DFT results

Formula	Symmetry	Method	Density of states at the Fermi level [per eV per atom]
Mn2Co2GaGe	Pmc21	DFT (r2SCAN)	0.46
Na4CdTl3	P-4m2	DFT (r2SCAN)	0.24